Computed values

Compound  Space group  Method  Result
Li5NCl2  No. 166  r²SCAN  Li phonon band center 353 1/cm; N phonon band center 407 1/cm; Cl phonon band center 148 1/cm
Mg2Al2Se4S  P-3m1  r2SCAN+rVV10  Mg phonon band center 226 1/cm; Al phonon band center 311 1/cm; Se phonon band center 146 1/cm; S phonon band center 206 1/cm
gupeiite (Fe3Si)  -  r²SCAN  Fe phonon band center 226 1/cm; Si phonon band center 264 1/cm
AgNiAuF6  P-31c  r2SCAN+U  Ag phonon band center 97 1/cm; Ni phonon band center 225 1/cm; Au phonon band center 125 1/cm; F phonon band center 262 1/cm